Simulation summary

r²SCAN predicts that Ba2MgPd4Sb3 (P-4m2) has a real part of the dielectric constant at a wavelength of 633 nm of -3.8 and an imaginary part of the dielectric function at 633 nm of 9.4.
r²SCAN gives Ca2MgCu3Ga4 (P-4m2, tetragonal) a real part of the dielectric constant at a wavelength of 633 nm of -17 and an imaginary part of the dielectric function at 633 nm of 14.